Simulation summary

- Ba3Tm4O9 (R32, no. 155): r2SCAN meta-GGA largest longitudinal piezoelectric stress constant 0.07 C m⁻², maximum longitudinal piezoelectric coefficient d_33* 0.4 pC/N, magnitude of d_h 0.0 pC/N, largest longitudinal open-circuit electric field per unit uniaxial stress 2.2 mV m/N, maximum thickness-mode electromechanical coupling coefficient k_t² 0.0 %
- Rb2TiCl6 (P-3m1, no. 164): r2SCAN-L formation energy -2.03 eV per atom [expt.: Rb2TiCl6 (Fm-3m): formation enthalpy = -1767 kJ/mol]
- VNi9In2 (P4/mmm, no. 123), (113) slab: r2SCAN meta-GGA work function 4.75 eV
- B4PAs2Sb (R3m, no. 160): DFT (PBEsol) softest optical mode frequency at q = 0 (negative if unstable) 89.72 cm⁻¹